First-principles data

Crystal, Symmetry, Method, Result
ScTaGa2As2, F222, LDA, conventional cell volume (24 atoms) 391.5 Å³; volume per atom 16.31 Å³
ZrTaN2, C2/m, AM05, cell volume V (16 atoms) 177.0 Å³; volume per atom 11.06 Å³
enargite (Cu3AsS4), -, GGA-PBE, cell volume V (Z = 2) 298.9 Å³
Ga2Ge2O7, P2_1/c, GGA-PBEsol, cell volume (22 atoms) 264.0 Å³